When Co5Pt4 (I4/mmm) is calculated with DFT-r2SCAN, the formation enthalpy is -0.1 eV atom⁻¹.